Calculated properties

With r²SCAN+U, we obtain for CuCo2O3 (R-3m) a mass density of 5.97 g cm⁻³, a decomposition energy (negative if stable) of 84 meV atom⁻¹ and an electronic density of states at the Fermi level N(EF) of 0.44 per eV per atom.